At the r2SCAN+rVV10 level, B1 CsH shows an average phonon frequency of the Cs atoms of 45 cm-1 and an average phonon frequency of the H atoms of 546 cm-1.